DFT results

crystal; symmetry; method; remark; net moment per formula unit [μB]
Tb2ThAl6; P-3m1; DFT-r2SCAN; 4f moments left out; 0.00
γ-CuI; F-43m; PBE0; -; 0.00
Ag₂CdGeTe₂Se₂; C2, #5; r2SCANh; -; 0.00
lithium lanthanum sulfide LiLaS₂; Pna2₁, #33; DFT-r2SCAN; -; 0.00
Co5Pd4Ni; P3m1; DFT-r2SCAN; another spin order may be lower; 11.80
gold tin arsenide AuSn₂As₂; R3̄m, #166; DFT-r2SCAN; -; 0.00
intermetallic MgNiSn; F4̄3m, #216; DFT-r2SCAN; -; 0.00
Rb2BaCl4; I4/mmm; r2SCAN+rVV10; -; 0.00
copper tantalum tungsten sulfide Cu₈Ta₂WS₁₂; I4̄2m, #121; r2SCAN+rVV10; -; 0.00
intermetallic Li₉Al₄; C2/m, #12; r2SCAN+rVV10; -; 0.00
Y6Ru2Bi; Immm; DFT-r2SCAN; -; 0.41
strontium calcium titanium oxide Sr₃CaTiO₆; R3̄c, #167; DFT-r2SCAN; -; 0.00
Au₂Ga₂SiO₄; P4̄, #81; DFT-r2SCAN; -; 0.00
MnCoSi2; P21; DFT-PBEsol; -; 0.00
NbTa2Fe3; P4/mmm; DFT-r2SCAN; -; 3.04
cerium neodymium aluminum oxide CeNdAl₂O₆; R32, #155; r2SCAN+U; "4f moments left out; the magnetic order is undecided"; 1.0
MnCdSeTe; P3m1, #156; DFT (LDA); another spin order may be lower; 4.72
Ga(OH)2Cl; C2/c; DFT-r2SCAN; -; 0.00
titanium chromium oxide TiCr₃O₆; R3, #146; DFT (LDA); another spin order may be lower; 2.0
intermetallic Lu₂Mn₅Ga₉; I4/mmm, #139; DFT-PBE; another spin order may be lower; 6.67
MoSeF₇; P3m1, #156; r2SCAN+U+rVV10; -; 0.00
intermetallic Tb₅Ni₂In; I4/mcm, #140; BEEF-vdW; 4f moments left out; 0.00
potassium chromium oxide K₂Cr₄O₁₃; P2₁/c, #14; DFT-r2SCAN; -; 0.00
scheelite ZrGeO₄; -; DFT-PBEsol; -; 0.00